At the r2SCAN + spin-orbit coupling level, Y$_2$CaTe$_4$ (P2/m, #10) (remark: The undoped crystal's own electrons and holes change the coefficient by 10 μV/K or more up to 10¹⁹ per cm³ at 900 K, and the second set's often at heavier doping and lower temperature too. Those values hang on the gap, and on giving electrons and holes the same relaxation time. r2SCAN usually makes a gap too narrow. HSE06 gives these bands a gap of 0.90 eV) shows a undoped Seebeck coefficient with scattering by density of states (300 K) of 245 μV/K and a undoped Seebeck coefficient with scattering by density of states (600 K) of 43 μV/K. At the r2SCAN level, Ag substituting for Nb (Ag$_{Nb}$) in glassy Nb$_{0.2857}$O$_{0.7143}$ (mean over sites) (remark: the same calculation in HSE06 failed its lab check; a learned potential made the glass) shows a transition level above valence band (-2/-4) of 1.49 eV, a transition level above valence band (0/-3) of 1.16 eV and a transition level above valence band (-1/-4) of 1.36 eV. At the r2SCAN+rVV10 level, PtTe$_2$O$_6$F$_2$ (P$\bar{3}$, #147) shows a volume of 14.2 Å³/atom. At the r2SCAN+rVV10 shifted to the HSE06 gap level, C$_{10}$H$_{16}$Cl$_2$N$_2$O$_4$ (P2$_1$/c, #14) shows a refractive index at long wavelengths of 1.75, an electronic permittivity of 3.07, a refractive index at 589 nm of 1.84, a birefringence at long wavelengths of 0.318, a birefringence at 589 nm of 0.448 and an onset of direct absorption at 1 per μm of 3.31 eV.